Simulation summary

Formula  Space group  Method  Remark  Result
HfTi4C4P  I4/mmm  MACE-MPA-0 (machine-learned potential)  -  bulk modulus 192 GPa
Ga2Sn  I4/mmm  DFT (r2SCAN)  -  R(450 nm) 91 %; R(550 nm) 90 %; R(633 nm) 91 %; R(650 nm) 90 %
MnAu3In  P21/m  DFT (r2SCAN)  -  n(Mn 3d) per atom summed over filled states 5.5; centre of gravity of the occupied Mn 3d states with respect to the Fermi energy -3.56 eV; n(Au 5d) per atom summed over filled states 9.7; centre of gravity of the occupied Au 5d states with respect to the Fermi energy -4.99 eV; n(In 5s) per atom summed over filled states 1.3; centre of gravity of the occupied In 5s states with respect to the Fermi energy -6.48 eV
ZrAuZnSn  Pmmm  DFT (r2SCAN)  -  interband imaginary permittivity ε″ at 3 eV 17; interband imaginary permittivity ε″ at 5 eV 12
CaPuO2(SeO3)2  P-1  r2SCAN+U  -  magnetization 0.13 T
Cs2KAg2F7  I4/mmm  DFT (r2SCAN)  -  interband imaginary permittivity ε″ at 0.5 eV 7.5; interband imaginary permittivity ε″ at 0.75 eV 16; interband imaginary permittivity ε″ at 1 eV 6.8; interband imaginary permittivity ε″ at 1.25 eV 3.6; interband imaginary permittivity ε″ at 1.5 eV 0.97; interband imaginary permittivity ε″ at 2 eV 0.42
Ga2Te2Se  Cc  r2SCAN+rVV10  -  centre of gravity of the occupied Te 5p states with respect to the top of the valence band -2.82 eV; n(Se 4p) per atom summed over filled states 4.4; centre of gravity of the occupied Se 4p states with respect to the top of the valence band -3.69 eV
amorphous DyTaO4 on 4H-SiC  -  r2SCAN with hybrid band edges  a learned potential made the glass; 4f levels left out  VBO (4H-SiC relative to DyTaO4) 2.34 eV
Bi2ZnZrO6  Pc  r2SCAN+rVV10  -  formation energy from the elements -2.09 eV/atom
YbCN3H3  P63/m  DFT (r2SCAN)  -  Yb 5d projected DOS at the Fermi level (states/eV per Yb atom) 0.011; Yb 4f projected DOS at the Fermi level (states/eV per Yb atom) 1.73; C 2p projected DOS at the Fermi level (states/eV per C atom) 0.004; N 2p projected DOS at the Fermi level (states/eV per N atom) 0.005; H 1s projected DOS at the Fermi level (states/eV per H atom) 0.001
Li2TeS4  I-42m  rev-vdW-DF2  doubtful  directionally averaged hole effective mass (harmonic mean) 0.640 m₀
YMgFe  Cmcm  DFT (r2SCAN)  -  Y 4d projected DOS at the Fermi level (states/eV per Y atom) 0.67; Fe 3d projected DOS at the Fermi level (states/eV per Fe atom) 0.56